At the r2SCAN+rVV10 level, PbTe2 (#140) shows an energy above hull of 50 meV/atom, a cohesive energy of 2.98 eV/atom, a states at Fermi level of 0.05 per eV per atom, an unenhanced Sommerfeld coefficient of 0.36 mJ/(mol K²), a density of 7.75 g/cm³ and a formation energy with spin-orbit coupling of -0.215 eV/atom.

At the r2SCAN+U level, VAlSbO6 (#102) shows an isochoric heat capacity (50 K) of 9.0 J/(mol K), an isochoric heat capacity (100 K) of 41.4 J/(mol K), an isochoric heat capacity (200 K) of 110.7 J/(mol K), an isochoric heat capacity (298 K) of 154.8 J/(mol K), an isochoric heat capacity (600 K) of 202.5 J/(mol K) and an isochoric heat capacity (1000 K) of 216.0 J/(mol K).

According to PBEsol+DMFT, FeZnSb (#129) (at the lattice parameters of CuFeSb) has an electronic heat capacity coefficient γ of 25.194 mJ/(mol K²).

According to r2SCAN, In2PdHf (#123) has an energy above hull of 61 meV/atom, a cohesive energy of 4.25 eV/atom, a states at Fermi level of 0.33 per eV per atom, an unenhanced Sommerfeld coefficient of 3.08 mJ/(mol K²), a density of 11.03 g/cm³ and a formation energy with spin-orbit coupling of -0.432 eV/atom.

At the r2SCAN level, K2Mo2O7 (P-1) shows an isochoric heat capacity (50 K) of 56 J/(mol K), an isochoric heat capacity (100 K) of 114 J/(mol K), an isochoric heat capacity (200 K) of 178 J/(mol K), an isochoric heat capacity (298 K) of 210 J/(mol K), an isochoric heat capacity (600 K) of 252 J/(mol K) and an isochoric heat capacity (1000 K) of 265 J/(mol K).

At the PBEsol+DMFT level, InAgAu2Co (#156) shows an electronic heat capacity coefficient γ of 23.030 mJ/(mol K²).

At the r2SCAN level, IrO3 (R-3c) shows an energy above hull of 110 meV/atom, a cohesive energy of 4.52 eV/atom, a states at Fermi level of 0.44 per eV per atom, an unenhanced Sommerfeld coefficient of 4.16 mJ/(mol K²), a density of 9.37 g/cm³ and a formation energy with spin-orbit coupling of -0.637 eV/atom.

At the PBEsol+DMFT level, the (11-20) surface of RuCo2Ni2Al5 (Cm) (4.1 Å film) shows an electronic heat capacity coefficient γ of 31.08 mJ/(mol K²).

According to r2SCAN, Zn6Ba5 (#65) has an energy above hull of 30 meV/atom, a cohesive energy of 1.90 eV/atom, a states at Fermi level of 0.93 per eV per atom, an unenhanced Sommerfeld coefficient of 24.0 mJ/(mol K²) and a density of 4.90 g/cm³.

At the PET-OMAD-S (machine-learned potential) level, CdCN2 (R-3m) shows a mean linear thermal expansion coefficient at 300 K of 9.459 10⁻⁶/K, a mean Grüneisen parameter at 300 K of 1.081, a heat capacity at constant pressure at 300 K of 71.32 J/(mol K) and an entropy at 298.15 K of 86.88 J/(mol K).

At the PBEsol+DMFT level, a (0001) slab of Ni3Ta (approximately 13 Å thick, with Fe on the outermost Ni sites) shows an electronic heat capacity coefficient γ of 32.912 mJ/(mol K²).

According to r2SCAN, a-Cu90Hf10 (remark: a learned potential made the glass; some cells are partly ordered) has a vibrational entropy at 300 K of 4.26 k_B per atom and a zero-point energy of 29.4 meV/atom.

According to r2SCAN+rVV10, UBiTe (#129) has an energy above hull of 0.0 meV/atom, a cohesive energy of 4.50 eV/atom, a states at Fermi level of 0.56 per eV per atom, an unenhanced Sommerfeld coefficient of 3.96 mJ/(mol K²), a density of 10.41 g/cm³ and a formation energy with spin-orbit coupling of -0.773 eV/atom.

According to r2SCAN+rVV10, harmonic, at constant volume, CuAg4I5 (#12) has a harmonic heat capacity at 298 K by r2SCAN of 246 J/(mol K).

According to r2SCAN+rVV10, SnCdAg2Se2S2 (#42) has a vibrational entropy (50 K) of 76.8 J/(mol K), a vibrational entropy (100 K) of 153.6 J/(mol K), a vibrational entropy (200 K) of 264.0 J/(mol K), a vibrational entropy (298 K) of 336.8 J/(mol K), a vibrational entropy (600 K) of 472.0 J/(mol K) and a vibrational entropy (1000 K) of 573.6 J/(mol K).

According to r2SCAN+rVV10, YbTl3Se3 (#11) has an energy above hull of 13 meV/atom, a cohesive energy of 3.46 eV/atom, a states at Fermi level of 0.41 per eV per atom, an unenhanced Sommerfeld coefficient of 6.86 mJ/(mol K²), a density of 7.91 g/cm³ and a formation energy with spin-orbit coupling of -0.936 eV/atom.

At the harmonic phonons (r2SCAN+U, with PBEsol+U's Born charges) level, VMg4O5 (#164) shows a ratio of the lowest phonon gap's upper edge to its lower (1 if there is no gap) by r2SCAN+U of 1, a zero-point energy by r2SCAN+U of 72.6 meV per atom, a vibrational entropy at 298 K by r2SCAN+U of 141 J/(mol K) and a harmonic heat capacity at 298 K by r2SCAN+U of 185 J/(mol K).

At the r2SCAN level, Al5RhCa (#123) shows an energy above hull of 89 meV/atom, a cohesive energy of 4.14 eV/atom, a states at Fermi level of 0.30 per eV per atom, an unenhanced Sommerfeld coefficient of 4.97 mJ/(mol K²) and a density of 3.64 g/cm³.

At the PBEsol+DMFT level, Nb2Zr2C3 (#12) shows an electronic heat capacity coefficient γ of 5.621 mJ/(mol K²).

According to r2SCAN, V5Se4 (#12) has an energy above hull of 63 meV/atom, a cohesive energy of 4.60 eV/atom, a states at Fermi level of 0.02 per eV per atom, an unenhanced Sommerfeld coefficient of 0.54 mJ/(mol K²) and a density of 5.73 g/cm³.

According to r2SCAN, Li3AuO3 (P42/mnm) has a vibrational entropy (50 K) of 9.8 J/(mol K), a vibrational entropy (100 K) of 30.1 J/(mol K), a vibrational entropy (200 K) of 77.0 J/(mol K), a vibrational entropy (298 K) of 121.8 J/(mol K), a vibrational entropy (600 K) of 224.0 J/(mol K) and a vibrational entropy (1000 K) of 308.7 J/(mol K).

At the PBEsol+DMFT level, MoZrSi2C4 (#156) (P3m1 ordering, 20% unlike pairs) shows an electronic heat capacity coefficient γ of 4.664 mJ/(mol K²).

At the r2SCAN level, CuPd2Ca3 (#62) shows an energy above hull of 29 meV/atom, a cohesive energy of 3.56 eV/atom, a states at Fermi level of 0.49 per eV per atom, an unenhanced Sommerfeld coefficient of 6.96 mJ/(mol K²) and a density of 4.66 g/cm³.

At the r2SCAN, harmonic, at constant volume level, Tl2Ti2O5 (C2/m) shows a harmonic heat capacity at 298 K by r2SCAN of 180.9 J/(mol K).